First-principles data

- (100) silicon-III surface, terminated by Si over Si: r²SCAN direction-averaged surface stress (tensile positive) -0.2 N/m